Calculated properties

Crystal, Symmetry, Functional, Result
V₃C₂, "Cmcm, orthorhombic", GGA-PBEsol, cell volume V (20 atoms) 190.3 Å³
Nb₆VFe, "I4/mmm, tetragonal", r²SCAN, conventional cell volume (Z = 2) 266.2 Å³
ThCu₂Sb₂, "P3̄m1, trigonal", r²SCAN, unit cell volume (Z = 1) 117.9 Å³; volume per atom 23.58 Å³
HfGe₃O₈, "P2, monoclinic", GGA-PBEsol, volume of the conventional unit cell (Z = 1) 118.8 Å³; volume per atom 9.902 Å³
BaPAs, "P2₁/m, monoclinic", HISS, conventional cell volume (6 atoms) 164.2 Å³; volume per atom 27.36 Å³
NaAlSi₂S₆, "Cc, monoclinic", r²SCAN, volume of the unit cell (Z = 4) 940.4 Å³; volume per atom 23.51 Å³
MgScNi₄, "F4̄3m, cubic", HSE, conventional cell volume (24 atoms) 313.8 Å³
LiBaBi, Pnma, GGA-PBE, unit cell volume 392.6 Å³; number of formula units Z 4
W₄Rh, "R3̄m, rhombohedral", r2SCAN+SOC, unit cell volume (hexagonal axes) 234.3 Å³; number of formula units Z 3; volume per atom 15.62 Å³
WNbMo2, P2/m, PET-OMAD-S (machine-learned potential), cell volume (4 atoms) 63.62 Å³; volume per atom 15.91 Å³
MoPO4, Pnma, r²SCAN, cell volume 531.4 Å³; number of formula units Z 8
Gd2CuO4, I4/mmm, RPBE, unit cell volume (Z = 2) 188.7 Å³
Na₄Zr₂Se₃S₃, "Cm, monoclinic", GGA-PBEsol, unit cell volume 554.1 Å³; number of formula units Z 2
MgZrRhIn, "F4̄3m, cubic", r²SCAN, volume of the unit cell (16 atoms) 287.4 Å³
Mg₂ZnBN₃, "I4/mmm, tetragonal", GGA-PBEsol, cell volume V 292.6 Å³; number of formula units Z 4
Ca₂Pd₆Sb₃, "P6̄2m, hexagonal", r²SCAN, conventional cell volume 230.7 Å³; number of formula units Z 1; volume per atom 20.97 Å³
Mg₄Si₃GeN₈, "P1, triclinic", GGA-PBEsol, conventional cell volume 174.9 Å³; number of formula units Z 1
NaNO3, Ccc2, r²SCAN, unit cell volume 383.8 Å³; number of formula units Z 4; volume per atom 19.19 Å³
SnGe5Se5Te, P2/m, AM05, volume of the conventional unit cell 277.2 Å³; number of formula units Z 1
LaCoNi4, Cmmm, r²SCAN, cell volume (Z = 2) 170.6 Å³
cubic TiS₂, "Fd3̄m, cubic", PET-OMat-S (machine-learned potential), cell volume 948.6 Å³; number of formula units Z 16; volume per atom 19.76 Å³
Ag₃VO₄, "I4̄2m, tetragonal", r²SCAN, cell volume (Z = 2) 242.6 Å³
Co₃ZnF₈, "P2/m, monoclinic", GGA-PBE, unit cell volume 144.5 Å³; number of formula units Z 1; volume per atom 12.04 Å³
TaNbZn₆, "P4/mmm, tetragonal", HSE12s, volume of the conventional unit cell 121.4 Å³; number of formula units Z 1; volume per atom 15.18 Å³